Simulation summary

| Formula | Space group | Functional | Result |
|---|---|---|---|
| AlHS2 | #9 | r2SCAN meta-GGA | conventional cell volume (16 atoms) 310.4 Å³; volume per atom 19.40 Å³ |
| FeIr | #221 | r2SCAN meta-GGA | conventional cell volume (2 atoms) 26.70 Å³; volume per atom 13.35 Å³ |